| Crystal | Space group | Case | Functional | Remark | Result |
|---|---|---|---|---|---|
| proustite (Ag3AsS3) | - | p-type transport | HSE06 + SOC | - | Seebeck coefficient at 900 K (doping 1e+18 per cm³) 561 μV/K; Seebeck coefficient at 900 K (doping 1e+19 per cm³) 364 μV/K; Seebeck coefficient at 900 K (doping 1e+20 per cm³) 179 μV/K |
| Sb2AsS2 | C2/m | holes | r²SCAN + SOC | The undoped crystal's own electrons and holes change the coefficient by 10 μV/K or more up to 10¹⁸ per cm³ at 600 K and up to 10¹⁹ at 900 K, and the second set's often at heavier doping and lower temperature too. Those values, of which some even have their sign reversed, hang on the gap, and on giving electrons and holes the same relaxation time. r2SCAN usually makes a gap too narrow. HSE06 gives these bands a gap of 0.59 eV | Seebeck coefficient at 900 K (doping 1e+18 per cm³) -68 μV/K; Seebeck coefficient at 900 K (doping 1e+19 per cm³) 161 μV/K; Seebeck coefficient at 900 K (doping 1e+20 per cm³) 159 μV/K; Seebeck coefficient at 900 K (doping 1e+21 per cm³) 61 μV/K |
| BiAlO3 | Pmc21 | electrons | HSE06 + SOC | - | Seebeck coefficient at 900 K (doping 1e+18 per cm³) -581 μV/K; Seebeck coefficient at 900 K (doping 1e+19 per cm³) -384 μV/K; Seebeck coefficient at 900 K (doping 1e+20 per cm³) -195 μV/K; Seebeck coefficient at 900 K (doping 1e+21 per cm³) -63 μV/K |
| ZrIrBi | F-43m, No. 216 | mobile electrons | r²SCAN + SOC | The undoped crystal's own electrons and holes change the coefficient by 10 μV/K or more up to 10¹⁸ per cm³ at 600 K and up to 10¹⁹ at 900 K, and the second set's often at heavier doping and lower temperature too. Those values hang on the gap, and on giving electrons and holes the same relaxation time. HSE06 gives these bands a gap of 0.77 eV | Seebeck coefficient at 900 K (doping 1e+18 per cm³) -168 μV/K; Seebeck coefficient at 900 K (doping 1e+19 per cm³) -185 μV/K; Seebeck coefficient at 900 K (doping 1e+20 per cm³) -90 μV/K |
| Ba2ZnUO6 | Fm-3m, No. 225 | p-type transport | r²SCAN + SOC | - | Seebeck coefficient at 900 K (doping 1e+18 per cm³) 796 μV/K; Seebeck coefficient at 900 K (doping 1e+19 per cm³) 598 μV/K; Seebeck coefficient at 900 K (doping 1e+20 per cm³) 400 μV/K; Seebeck coefficient at 900 K (doping 1e+21 per cm³) 204 μV/K |
| TiFeRhAl | F-43m, No. 216 | mobile electrons | HSE06 + SOC | - | Seebeck coefficient at 900 K (doping 1e+18 per cm³) -745 μV/K; Seebeck coefficient at 900 K (doping 1e+19 per cm³) -630 μV/K; Seebeck coefficient at 900 K (doping 1e+20 per cm³) -433 μV/K; Seebeck coefficient at 900 K (doping 1e+21 per cm³) -239 μV/K |
| LaGaO3 | I4/mcm | electrons | HSE06 + SOC | - | Seebeck coefficient at 900 K (doping 1e+18 per cm³) -564 μV/K; Seebeck coefficient at 900 K (doping 1e+19 per cm³) -368 μV/K; Seebeck coefficient at 900 K (doping 1e+20 per cm³) -181 μV/K |
| Sr6CaHf(BO3)6 | R-3 | electrons | HSE06 + SOC | - | Seebeck coefficient at 900 K (doping 1e+18 per cm³) -672 μV/K; Seebeck coefficient at 900 K (doping 1e+19 per cm³) -475 μV/K; Seebeck coefficient at 900 K (doping 1e+20 per cm³) -283 μV/K; Seebeck coefficient at 900 K (doping 1e+21 per cm³) -121 μV/K |
| BaTiGe2O7 | C2, No. 5 | mobile electrons | HSE06 + SOC | The electrons are so heavy that they may hop rather than move in bands, which the calculation assumes | Seebeck coefficient at 900 K (doping 1e+18 per cm³) -812 μV/K; Seebeck coefficient at 900 K (doping 1e+19 per cm³) -614 μV/K; Seebeck coefficient at 900 K (doping 1e+20 per cm³) -415 μV/K; Seebeck coefficient at 900 K (doping 1e+21 per cm³) -212 μV/K |
| Ca2NbN3 | C2/c, No. 15 | p-type transport | r²SCAN + SOC | - | Seebeck coefficient at 900 K (doping 1e+18 per cm³) 611 μV/K; Seebeck coefficient at 900 K (doping 1e+19 per cm³) 414 μV/K; Seebeck coefficient at 900 K (doping 1e+20 per cm³) 224 μV/K; Seebeck coefficient at 900 K (doping 1e+21 per cm³) 81 μV/K |
| SrO2 | C2/c, No. 15 | mobile electrons | r²SCAN + SOC | - | Seebeck coefficient at 900 K (doping 1e+18 per cm³) -714 μV/K; Seebeck coefficient at 900 K (doping 1e+19 per cm³) -516 μV/K; Seebeck coefficient at 900 K (doping 1e+20 per cm³) -319 μV/K; Seebeck coefficient at 900 K (doping 1e+21 per cm³) -140 μV/K |
| BeCdGe2As4 | I-4, No. 82 | mobile electrons | HSE06 + SOC | - | Seebeck coefficient at 900 K (doping 1e+18 per cm³) -525 μV/K; Seebeck coefficient at 900 K (doping 1e+19 per cm³) -346 μV/K; Seebeck coefficient at 900 K (doping 1e+20 per cm³) -176 μV/K; Seebeck coefficient at 900 K (doping 1e+21 per cm³) -99 μV/K |
| HfP2O7 | Pa-3, No. 205 | p-type transport | HSE06 + SOC | The holes are so heavy that they may hop rather than move in bands, which the calculation assumes | Seebeck coefficient at 900 K (doping 1e+18 per cm³) 860 μV/K; Seebeck coefficient at 900 K (doping 1e+19 per cm³) 662 μV/K; Seebeck coefficient at 900 K (doping 1e+20 per cm³) 463 μV/K; Seebeck coefficient at 900 K (doping 1e+21 per cm³) 266 μV/K |
| BaAu2SnSeS3 | P1, No. 1 | p-type transport | HSE06 + SOC | - | Seebeck coefficient at 900 K (doping 1e+18 per cm³) 570 μV/K; Seebeck coefficient at 900 K (doping 1e+19 per cm³) 373 μV/K; Seebeck coefficient at 900 K (doping 1e+20 per cm³) 184 μV/K; Seebeck coefficient at 900 K (doping 1e+21 per cm³) 52 μV/K |
| PtS4F | P-1 | electrons | r²SCAN + SOC | - | Seebeck coefficient at 900 K (doping 1e+18 per cm³) -773 μV/K; Seebeck coefficient at 900 K (doping 1e+19 per cm³) -574 μV/K; Seebeck coefficient at 900 K (doping 1e+20 per cm³) -377 μV/K; Seebeck coefficient at 900 K (doping 1e+21 per cm³) -187 μV/K |
| NdAsO4 | I41/a | electrons | HSE06 | - | Seebeck coefficient at 900 K (doping 1e+18 per cm³) -757 μV/K; Seebeck coefficient at 900 K (doping 1e+19 per cm³) -559 μV/K; Seebeck coefficient at 900 K (doping 1e+20 per cm³) -363 μV/K; Seebeck coefficient at 900 K (doping 1e+21 per cm³) -178 μV/K |
| SrInAsO | P63mc | holes | HSE06 + SOC | - | Seebeck coefficient at 900 K (doping 1e+18 per cm³) 596 μV/K; Seebeck coefficient at 900 K (doping 1e+19 per cm³) 400 μV/K; Seebeck coefficient at 900 K (doping 1e+20 per cm³) 220 μV/K; Seebeck coefficient at 900 K (doping 1e+21 per cm³) 96 μV/K |
| PtSi3As2 | P1 | holes | HSE06 + SOC | - | Seebeck coefficient at 900 K (doping 1e+18 per cm³) 228 μV/K; Seebeck coefficient at 900 K (doping 1e+19 per cm³) 462 μV/K; Seebeck coefficient at 900 K (doping 1e+20 per cm³) 280 μV/K; Seebeck coefficient at 900 K (doping 1e+21 per cm³) 113 μV/K |
| K2ReH9 | P-62m, No. 189 | p-type transport | r²SCAN + SOC | The holes are so heavy that they may hop rather than move in bands, which the calculation assumes | Seebeck coefficient at 900 K (doping 1e+18 per cm³) 808 μV/K; Seebeck coefficient at 900 K (doping 1e+19 per cm³) 610 μV/K; Seebeck coefficient at 900 K (doping 1e+20 per cm³) 412 μV/K; Seebeck coefficient at 900 K (doping 1e+21 per cm³) 213 μV/K |
| Ba2CuO2Br | R-3m | holes | r²SCAN + SOC | The holes are so heavy that they may hop rather than move in bands, which the calculation assumes | Seebeck coefficient at 900 K (doping 1e+18 per cm³) 874 μV/K; Seebeck coefficient at 900 K (doping 1e+19 per cm³) 675 μV/K; Seebeck coefficient at 900 K (doping 1e+20 per cm³) 476 μV/K; Seebeck coefficient at 900 K (doping 1e+21 per cm³) 276 μV/K |
| MoSeS | P-3m1, No. 164 | p-type transport | HSE06 + SOC | - | Seebeck coefficient at 900 K (doping 1e+18 per cm³) 597 μV/K; Seebeck coefficient at 900 K (doping 1e+19 per cm³) 412 μV/K; Seebeck coefficient at 900 K (doping 1e+20 per cm³) 218 μV/K; Seebeck coefficient at 900 K (doping 1e+21 per cm³) 74 μV/K |
| ordered Hg0.25Cd0.75O | Pmn2_1, No. 31 | mobile electrons | HSE06 + SOC | - | Seebeck coefficient at 900 K (doping 1e+18 per cm³) -280 μV/K; Seebeck coefficient at 900 K (doping 1e+19 per cm³) -195 μV/K; Seebeck coefficient at 900 K (doping 1e+20 per cm³) -75 μV/K |
| Ag2PdF6 | P4_2/mnm, No. 136 | p-type transport | r²SCAN + SOC | The undoped crystal's own electrons and holes change the coefficient by 10 μV/K or more up to 10¹⁸ per cm³ at 600 K and up to 10²⁰ at 900 K, and the second set's often at heavier doping and lower temperature too. Those values, of which some even have their sign reversed, hang on the gap, and on giving electrons and holes the same relaxation time. r2SCAN usually makes a gap too narrow; The holes are so heavy that they may hop rather than move in bands, which the calculation assumes | Seebeck coefficient at 900 K (doping 1e+18 per cm³) -418 μV/K; Seebeck coefficient at 900 K (doping 1e+20 per cm³) 483 μV/K; Seebeck coefficient at 900 K (doping 1e+21 per cm³) 301 μV/K |
| CdInPS | R3m, No. 160 | p-type transport | HSE06 + SOC | - | Seebeck coefficient at 900 K (doping 1e+18 per cm³) 656 μV/K; Seebeck coefficient at 900 K (doping 1e+19 per cm³) 459 μV/K; Seebeck coefficient at 900 K (doping 1e+20 per cm³) 269 μV/K; Seebeck coefficient at 900 K (doping 1e+21 per cm³) 114 μV/K |
| SrGeF6 | R-3, No. 148 | mobile electrons | HSE06 + SOC | - | Seebeck coefficient at 900 K (doping 1e+18 per cm³) -573 μV/K; Seebeck coefficient at 900 K (doping 1e+19 per cm³) -376 μV/K; Seebeck coefficient at 900 K (doping 1e+20 per cm³) -188 μV/K |
| Al4As2O9 | Pbam, No. 55 | p-type transport | HSE06 + SOC | - | Seebeck coefficient at 900 K (doping 1e+18 per cm³) 834 μV/K; Seebeck coefficient at 900 K (doping 1e+19 per cm³) 636 μV/K; Seebeck coefficient at 900 K (doping 1e+20 per cm³) 437 μV/K; Seebeck coefficient at 900 K (doping 1e+21 per cm³) 236 μV/K |
| SrV2O6 | P-31m, No. 162 | mobile electrons | HSE06 + SOC | - | Seebeck coefficient at 900 K (doping 1e+18 per cm³) -793 μV/K; Seebeck coefficient at 900 K (doping 1e+19 per cm³) -595 μV/K; Seebeck coefficient at 900 K (doping 1e+20 per cm³) -396 μV/K; Seebeck coefficient at 900 K (doping 1e+21 per cm³) -198 μV/K |
| Ba3Hf2O5S2 | I4/mmm, No. 139 | mobile electrons | HSE06 + SOC | - | Seebeck coefficient at 900 K (doping 1e+18 per cm³) -680 μV/K; Seebeck coefficient at 900 K (doping 1e+19 per cm³) -482 μV/K; Seebeck coefficient at 900 K (doping 1e+20 per cm³) -287 μV/K; Seebeck coefficient at 900 K (doping 1e+21 per cm³) -125 μV/K |
| BaIn(BF4)F2 | P1, No. 1 | mobile electrons | r²SCAN + SOC | - | Seebeck coefficient at 900 K (doping 1e+18 per cm³) -637 μV/K; Seebeck coefficient at 900 K (doping 1e+19 per cm³) -439 μV/K; Seebeck coefficient at 900 K (doping 1e+20 per cm³) -249 μV/K; Seebeck coefficient at 900 K (doping 1e+21 per cm³) -109 μV/K |
| LaScGe2O7 | C2, No. 5 | mobile electrons | r²SCAN + SOC | - | Seebeck coefficient at 900 K (doping 1e+18 per cm³) -552 μV/K; Seebeck coefficient at 900 K (doping 1e+19 per cm³) -355 μV/K; Seebeck coefficient at 900 K (doping 1e+20 per cm³) -171 μV/K; Seebeck coefficient at 900 K (doping 1e+21 per cm³) -53 μV/K |
| BaYGaS4 | P2_1/m, No. 11 | mobile electrons | r²SCAN + SOC | - | Seebeck coefficient at 900 K (doping 1e+18 per cm³) -583 μV/K; Seebeck coefficient at 900 K (doping 1e+19 per cm³) -385 μV/K; Seebeck coefficient at 900 K (doping 1e+20 per cm³) -196 μV/K; Seebeck coefficient at 900 K (doping 1e+21 per cm³) -55 μV/K |
| Ag2SiS3 | P21/c | holes | HSE06 + SOC | - | Seebeck coefficient at 900 K (doping 1e+18 per cm³) 762 μV/K; Seebeck coefficient at 900 K (doping 1e+19 per cm³) 564 μV/K; Seebeck coefficient at 900 K (doping 1e+20 per cm³) 366 μV/K; Seebeck coefficient at 900 K (doping 1e+21 per cm³) 176 μV/K |